DFT results

| crystal | symmetry | case | theory | result |
|---|---|---|---|---|
| Na2Mg3C6Cl8 | P-3m1, #164 | - | a learned potential, quasi-harmonic to first order, at constant pressure, on a structure that the potential relaxed and DFT didn't | constant-pressure heat capacity at room temperature from a machine-learning potential 357 J/(mol K) |
| NiV3S6 | P-1, #2 | double counting: fixed, kelvin: 600 | PBEsol+DMFT at 600 K with a fixed double counting | minimum of the magnetic-ion character at the VBM and at the CBM (DMFT, 0 if gapless or if the gap is set by a wide band) 0.0 %; electronic heat capacity coefficient by DMFT 44 mJ/(mol K²) |
| TlSrIO6 | P-6c2 | temperature: 300 | PET-OMAD, anharmonic (SCPH), at 300 K (on a structure that the potential relaxed and DFT didn't) | SCPH atomic volume at room temperature using a machine learning interatomic potential 15.89 Å3/atom; lattice vibrational entropy at room temperature (SCPH, ML force field) 216.0 J/(mol K) |
| ScCuSn | F-43m, #216 | - | PET-OMAD-S (machine-learned potential) | lowest zone-center optical phonon frequency (negative if imaginary) 183.4 cm-1; average linear thermal expansion coefficient at room temperature 13.28 ppm/°C; mean Gruneisen parameter ⟨γ⟩ (300 K) 1.623; C_p at room temperature 72.00 J/(mol K); entropy at 298.15 K 98.10 J/(mol K) |